Computed values

1. Al₄GaInN₆ [P3m1]: GGA-PBEsol (remark: without LO-TO splitting) maximum zone-center phonon frequency (no LO-TO splitting) 819 cm^-1